Simulation summary

Co2NiPd in P21/m | DFT-r2SCAN | volume of the conventional unit cell: 95.24 Å³ | number of atoms in the cell: 8
Ga$_{2}$CuIr$_{4}$Ni in P4/mmm, tetragonal | DFT-r2SCAN | volume of the conventional unit cell: 106.1 Å³ | number of formula units Z: 1 | volume per atom: 13.26 Å³
SnIn$_{2}$ZnO$_{6}$ in R$\bar{3}$, rhombohedral | PET-OMat-S+D3(BJ) (machine-learned potential) | volume of the conventional unit cell (hexagonal axes): 379.0 Å³ | number of formula units Z: 3 | volume per atom: 12.63 Å³
Au$_{4}$Pd$_{4}$Zr in I4/mmm, tetragonal | DFT-r2SCAN | volume of the conventional unit cell (Z = 2): 299.3 Å³
Al$_{2}$PdSr in P2$_{1}$/m, monoclinic | PET-OMat-S (machine-learned potential) | volume of the conventional unit cell (Z = 2): 179.7 Å³
NbTaO$_{5}$ in I4mm, tetragonal | MACE-MPA-0 (machine-learned potential) | volume of the conventional unit cell: 271.6 Å³ | number of atoms in the cell: 14 | volume per atom: 19.40 Å³
PdLa in P6$_{3}$/mmc, hexagonal | DFT-HSE06 | volume of the conventional unit cell: 108.4 Å³ | number of formula units Z: 2
MgPb$_{3}$S$_{4}$ in I$\bar{4}$3m, cubic | DFT-r2SCAN | volume of the conventional unit cell: 1570 Å³ | number of atoms in the cell: 64
B2 nickel monoaluminide in Pm$\bar{3}$m, cubic | PET-OMAD-S (machine-learned potential) | volume of the conventional unit cell (2 atoms): 23.47 Å³
ZrMoSi in I4/mmm | DFT-r2SCAN | volume of the conventional unit cell (12 atoms): 206.1 Å³
InSn in Pm-3m | DFT-r2SCAN | volume of the conventional unit cell: 53.95 Å³ | number of atoms in the cell: 2 | volume per atom: 26.98 Å³
Bi$_{2}$IrO$_{6}$ in Pc | DFT-r2SCAN | volume of the conventional unit cell: 233.6 Å³ | number of formula units Z: 2
rhombohedral antimony | DFT-PBE | volume of the conventional unit cell (hexagonal axes): 190.6 Å³ | number of atoms in the cell: 6
C$_{24}$H$_{32}$N$_{2}$O$_{4}$ in P$\bar{1}$, triclinic | r2SCAN+rVV10 | volume of the conventional unit cell (62 atoms): 515.2 Å³ | volume per atom: 8.310 Å³
NaTa3O8 in C2/c | DFT-r2SCAN | volume of the conventional unit cell (48 atoms): 581.8 Å³ | volume per atom: 12.12 Å³
AlZn$_{2}$LiO$_{4}$ in I$\bar{4}$2m, tetragonal | r2SCAN+D3(BJ) | volume of the conventional unit cell: 172.3 Å³ | number of formula units Z: 2
o-terbium manganite | r2SCANh | volume of the conventional unit cell: 226.4 Å³ | number of formula units Z: 4
AlNi$_{2}$Sc in P6$_{3}$/mmc, hexagonal | LAK | volume of the conventional unit cell (8 atoms): 119.4 Å³ | volume per atom: 14.93 Å³
TiLa$_{2}$SrO$_{6}$ in R32, rhombohedral | DFT-PBEsol | volume of the conventional unit cell (hexagonal axes, Z = 3): 508.1 Å³
tetragonal TlInSe2 in I4/mcm | MACE-MPA-0 (machine-learned potential) | volume of the conventional unit cell (16 atoms): 483.0 Å³
NbInF$_{6}$ in Fm$\bar{3}$m, cubic | vdW-DF | volume of the conventional unit cell (32 atoms): 823.8 Å³
CdCu$_{2}$O$_{4}$ in I4$_{1}$/amd, tetragonal | r2SCAN+U | volume of the conventional unit cell: 341.3 Å³ | number of atoms in the cell: 28 | volume per atom: 12.19 Å³
GaLaBa$_{2}$S$_{5}$ in Pbcm, orthorhombic | DFT-r2SCAN | volume of the conventional unit cell (36 atoms): 934.6 Å³
CdAgLuSe$_{3}$ in Imm2, orthorhombic | DFT-PBEsol | volume of the conventional unit cell: 268.4 Å³ | number of formula units Z: 2